When At1 Br3 In4 (Cmmm) is calculated with r²SCAN+rVV10, the cell volume (Z = 2) is 591.5 Å³ and the volume per atom is 36.97 Å³.